PBEsol + SOC predicts that hexagonal Th-Cu compound ThCu2 in P6/mmm has a λ of 0.50, a percentage of the electron-phonon coupling constant λ from the three lowest branches of 68 %, a superconducting critical temperature Tc of 0.68 K, an anisotropic Tc of 0.70 K, a critical temperature Tc estimated with McMillan's equation of 0.80 K and an Allen–Dynes Tc of 0.82 K. DFT (r2SCAN) gives ScHfMnBe in F-43m a shear modulus of elasticity of 28 GPa and an E-modulus of 75 GPa. PBEsol on HSE06 bands + SOC predicts that 2H-MoTe2 in P63/mmc (-1% isotropic strain within the (0001) plane) (remark: doubtful) has an isotropically averaged electron mobility μe at 300 K of 167.9 cm²/(V s), an average electron mobility in the strained plane at 300 K of 162.0 cm²/(V s) and a μn (300 K, normal to strain plane) of 179.7 cm²/(V s). r²SCAN with HSE06 band edges predicts that N on O's site in MgNb2O6 in Pbcn (site 8d at 0.24 0.38 0.42) (remark: further charges may be stable) has a zero-phonon transition energy for electron capture by the q = 0 defect of 3.09 eV, a lattice reorganization energy λ (e⁻ capture, initial q = 0) of 1.15 eV, a mean phonon energy of the q → q − 1 electron-capture transition with q = 0 of 60 meV, a HR factor S, lower limit (e⁻ capture, charge state 0) of 19.1 and a PL peak position for radiative electron capture by the 0 charge state of 1.95 eV.